Computed values

Sc2Mn4Si5 (Ibam)
functional: r2SCAN
energy above hull (E_hull): 0.0 meV atom⁻¹
cohesive energy E_c: 4.58 eV per atom
density of states at the Fermi energy: 0.34 per eV per atom
band-structure Sommerfeld coefficient γ_band: 8.7 mJ/(mol K²)
ρ: 4.89 g/cc